DFT results

| compound | space group | case | method | δ(Sb) relative to InSb [mm/s] | Sb Mössbauer quadrupole coupling constant e²qQ [mm/s] | principal component of the electric field gradient at the antimony site [×10²¹ V/m²] | asymmetry parameter of the electric field gradient at Sb |
|---|---|---|---|---|---|---|---|
| Sr4Sb6O19 | I23 | 121Sb Mössbauer spectroscopy | r²SCAN | 8.28 | -0.95 | 2.17 | 0.13 |
| Na3CeSb3Se8 | R-3m | 121Sb Mössbauer spectrum | r2SCAN+rVV10 | -8.20 | 0.89 | -2.02 | 0.41 |
| Pd3Pt4Sb | I4/mmm | 121Sb Mössbauer spectroscopy | r²SCAN | 1.45 | 0.94 | -2.14 | 0.00 |
| Ni5SbAs | P4/mmm | 121Sb Mössbauer spectroscopy | r²SCAN | 3.57 | 0.99 | -2.27 | 0.00 |
| PtSbS | Pca2_1 | 121Sb Mössbauer spectroscopy | r²SCAN | -0.89 | -10.99 | 25.1 | 0.33 |
| YSbO2S | P2_1/m | 121Sb Mössbauer spectroscopy | r²SCAN | -6.09 | 11.45 | -26.1 | 0.33 |
| Sr2NiSbO6 | C2/m | 121Sb Mössbauer spectroscopy | r²SCAN | 8.00 | 4.24 | -9.67 | 0.08 |
| Mg3Sb | I4/mmm | 121Sb Mössbauer spectroscopy | r²SCAN | -0.14 | -1.28 | 2.93 | 0.00 |
| Ba2Au4In3Sb | P-4m2 | 121Sb Mössbauer spectrum | r²SCAN | -1.10 | 6.33 | -14.4 | 0.00 |
| MgZr6Sb2 | P-62m | 121Sb Mössbauer spectroscopy | r²SCAN | 2.13 | -2.24 | 5.11 | 0.00 |
| HfTiSb | P4/nmm | 121Sb Mössbauer spectroscopy | r²SCAN | 2.68 | -0.26 | 0.60 | 0.00 |
| Cu2SbBr6 | C2/m | 121Sb Mössbauer spectroscopy | r2SCAN+rVV10 | -9.42 | 2.99 | -6.81 | 0.31 |
| TlAgSbBr5 | C2/c | 121Sb Mössbauer spectroscopy | r2SCAN+rVV10 | -9.60 | -2.55 | 5.82 | 0.93 |
| TmMo2SbO9 | C2/c | 121Sb Mössbauer spectroscopy | r²SCAN | -3.78 | 17.44 | -39.8 | 0.07 |
| V4AlC2Sb | P-6m2 | 121Sb Mössbauer spectrum | r²SCAN | 0.15 | 10.70 | -24.4 | 0.03 |
| Ca2Pd5Zn2Sb | P4/mbm | 121Sb Mössbauer spectroscopy | r²SCAN | 0.62 | -4.05 | 9.25 | 0.00 |